Computed values

formula  symmetry  system  method  result
Nb2Co3Rh3  Pmmm  -  r2SCAN+SOC  Nb orbital moment for magnetization along the b axis -0.007 μ_B
hexagonal CuY3SiS7  P63  -  DFT (r2SCAN)  elastic constant C11 134 GPa; elastic constant C12 43.2 GPa; elastic constant C13 54.8 GPa; elastic constant C33 92.1 GPa; elastic constant C44 40.3 GPa
orthorhombic Li3VO4 (trilithium vanadate)  Pnma  -  DFT (r2SCAN)  elastic constant C11 114 GPa; elastic constant C12 60.2 GPa; elastic constant C13 43.3 GPa; elastic constant C22 119 GPa; elastic constant C23 45.9 GPa; elastic constant C33 84.9 GPa
alpha-beryllium diiodide  -  iron at the beryllium position (FeBe)  r2SCAN+rVV10 with HSE06 band edges  ZPL position for hole capture by a center of charge -1 3.31 eV; Franck–Condon shift for hole capture at charge -1 0.54 eV; ⟨ħω⟩ (h⁺ capture, initial q = -1) 33 meV; HR factor S, lower limit (h⁺ capture, charge state -1) 16.6; ΔE_b (classical, nonradiative hole capture, q = -1) 3.53 eV; emission peak energy for radiative hole capture in charge state -1 2.77 eV